Calculated properties

BaSr2GaO [P4/mmm]; r2SCAN+rVV10; DOS(EF): 0.41 per eV per atom
Tm2Zn17 [No. 166]; r²SCAN; volume-specific absorption cross-section σ_abs/V of a small sphere in H₂O (400–700 nm): 8.7 μm²/μm³; volume-specific absorption cross-section σ_abs/V of a small sphere in H₂O (700–1350 nm): 4.2 μm²/μm³
Tl2SnTe3 [Pnma]; r2SCAN+rVV10; mean atomic volume: 33.8 Å³ per atom
Ir2HfSn [P63/mmc]; r²SCAN; real part of the relative permittivity at 633 nm: 9.2; imaginary permittivity ε″ at 633 nm: 17